Simulation summary

W4Al3B4 (Immm, No. 71), gap: HSE06 | Meep, on PBEsol | best focus (BF) difference between two pitches on the photomask: 5.0 nm | dense L/S contrast of the mask: 94.2 %